First-principles data

MACE-MPA-0 (machine-learned potential) predicts that tetragonal Sc$_{2}$RhZn (space group P4/mmm, No. 123) has a lowest Γ-point phonon frequency excluding acoustic modes (imaginary reported as negative) of 113.1 1/cm.
r2SCAN+rVV10 gives rhombohedral UHSBr (space group R3m, No. 160) a total magnetic moment per atom of 0.50 μB per atom.